Simulation summary

Within PBEsol+DMFT, the Nb-Ru-Co compound NbRuCo4 in F-43m, cubic (-0.75% (111) biaxial strain) is found to have an electronic heat capacity coefficient γ of 72.42 mJ/(mol K²).